Calculated properties

At the r2SCAN meta-GGA level, the (101̄10) surface plane of SrZr₄CN₄ [No. 166] (remark: on (1 0 −1 10), with the saddle 0.50 eV below the gas) shows a r²SCAN barrier height E_b for dissociative chemisorption of gaseous NH₃ of 0.00 eV.